Calculations on AgGd₂Hg (Fm3̄m) with r²SCAN yield a cell volume (16 atoms) of 405.1 Å³.
With MACE-MPA-0 (machine-learned potential), we obtain for AsBaCaLuO₆ (P4/nmm) a cell volume (20 atoms) of 262.2 Å³.
With PET-OMat-S (machine-learned potential), we obtain for NbO₈Ta₃ (Immm) a volume of the conventional unit cell of 289.8 Å³ and a number of formula units Z of 2.
With PET-MAD-S 1.6 (machine-learned potential), we obtain for C₂Hf₃N (I4/mmm) a conventional cell volume (Z = 2) of 146.4 Å³.
Calculations on CaIn₂La₂Ni₄ (C2/m) with r²SCAN yield a cell volume V (18 atoms) of 381.4 Å³ and a volume per atom of 21.19 Å³.
Calculations on AlAsGa₂Se₃ (Cm) with r2SCAN+rVV10 yield a unit-cell volume (Z = 2) of 337.5 Å³ and a volume per atom of 24.11 Å³.
With SevenNet-0 (machine-learned potential), we obtain for CdNbPd₂ (P4/mmm) a volume of the conventional unit cell (Z = 1) of 68.77 Å³ and a volume per atom of 17.19 Å³.
Calculations on ClCsF₂ (C2/m) with GGA-PBEsol yield a cell volume V (Z = 2) of 225.3 Å³ and a volume per atom of 28.16 Å³.
With GGA-PBEsol, we obtain for AuIn₂Ni₃ (P6̄m2) a conventional cell volume (Z = 1) of 97.66 Å³.
Calculations on O₈Ta₃Zn₂ (C2/m) with GGA-PBEsol yield a cell volume V of 310.7 Å³, a number of formula units Z of 2 and a volume per atom of 11.95 Å³.
Calculations on Sr2TiRuO6 (I4/m) with SevenNet-l3i5 (machine-learned potential) yield a cell volume V (20 atoms) of 247.4 Å³ and a volume per atom of 12.37 Å³.
With HSE, we obtain for Pt2Ag3 (I4/mmm) a volume of the unit cell of 164.2 Å³ and a number of formula units Z of 2.